Simulation summary

Within r2SCAN+rVV10, Cu2SrGe2 (space group I4/mmm) is found to have a CIELAB a* − b* of 3.0.